Computed values

At the r²SCAN level, MgGa2C2 (P3) shows a unit cell volume (Z = 15) of 1118 Å³.

According to r2SCAN0, KLiBeF₄ (potassium lithium beryllium fluoride) (P6₃, No. 173) has a unit cell volume of 184.5 Å³, a number of atoms in the cell of 14 and a volume per atom of 13.18 Å³.

At the rev-vdW-DF2 level, Ca₄BiTeSBr (I-4m2, No. 119) shows a unit cell volume of 478.2 Å³, a number of atoms in the cell of 16 and a volume per atom of 29.89 Å³.

According to MACE-MPA-0 (machine-learned potential), FeCo3 (P4/mmm) (remark: doubtful: it relaxed to a cell whose proportions differ from the given one's by over 8%) has a unit-cell volume (Z = 1) of 45.49 Å³.

According to GGA-PBEsol, intermetallic TaIr₂ (I4₁/amd, No. 141) has a unit-cell volume (24 atoms) of 360.8 Å³.

At the HSE level, LaHfTaO₆ (lanthanum hafnium tantalum oxide) (P2₁2₁2₁, No. 19) shows a unit-cell volume of 480.6 Å³, a number of formula units Z of 4 and a volume per atom of 13.35 Å³.

According to PET-OMat-S (machine-learned potential), intermetallic BaSrMg₅Cd₅ (Pmmm, No. 47) has a unit cell volume of 325.3 Å³ and a number of formula units Z of 1.

According to r2SCAN+rVV10, NbSTe (P3m1, No. 156) has a conventional cell volume (6 atoms) of 141.7 Å³.

According to r²SCAN, NaPd₆TlB₂ (sodium palladium thallium boride) (P6/mmm, No. 191) has a volume of the unit cell of 148.9 Å³ and a number of formula units Z of 1.

According to LDA, AgSbS (Pmn2₁, No. 31) has a unit cell volume of 132.9 Å³ and a number of formula units Z of 2.

According to SevenNet-0 (machine-learned potential), Cd₂HgZnS₄ (cadmium mercury zinc sulfide) (Cm, No. 8) has a cell volume of 796.5 Å³ and a number of atoms in the cell of 32.

At the r²SCAN level, Rb₃NiO₂(TeO₃) (P-1, No. 2) shows a unit cell volume (20 atoms) of 437.2 Å³ and a volume per atom of 21.86 Å³.